Calculated properties

At the r2SCAN with HSE06 band edges level, InAlP2(110) with a Pt2Ge overlayer (remark: this method failed a lab check: a barrier's change between two contacts on one III–V crystal; this method failed a lab check: a barrier's change between two nitrides or other such compounds on Si or Ge) shows an electron barrier of 1.14 eV and a hole barrier of 1.09 eV.

According to r2SCAN with HSE06 band edges, Si(001) with a Ta5Si3 overlayer, with Sc segregation (remark: this method failed its lab check) has an electron barrier of 0.36 eV and a hole barrier of 0.76 eV.

At the r2SCAN with HSE06 band edges level, β-Ga2O3(001) with a CaSi overlayer (remark: this method failed its lab check) shows an electron barrier of 0.06 eV and a hole barrier of 4.13 eV.

At the r2SCAN with HSE06 band edges level, HfC on c-BN(001) (remark: this method failed its lab check) shows an electron barrier of 3.00 eV and a hole barrier of 2.78 eV.

At the r2SCAN+rVV10 with HSE06 band edges level, orthorhombic SrSnO3(001) contacted by hexagonal PtSb(10-10) (remark: this method failed a lab check: a barrier's change between two metals on one substrate) shows an electron barrier of 0.62 eV and a hole barrier of 2.96 eV.

According to r2SCAN+rVV10 with HSE06 band edges, Fe(110) on BaWO4(001) has an electron barrier of 1.74 eV.

At the r2SCAN with HSE06 band edges level, AlN(000-1) with a HfPt3 overlayer (remark: this method failed its lab check) shows an electron barrier of 2.85 eV and a hole barrier of 2.75 eV.

At the r2SCAN with HSE06 band edges level, Ga on ZnTe(110) (remark: this method failed a lab check: a barrier's change between two contacts on one III–V crystal; this method failed a lab check: a barrier's change between two nitrides or other such compounds on Si or Ge) shows an electron barrier of 1.04 eV and a hole barrier of 0.92 eV.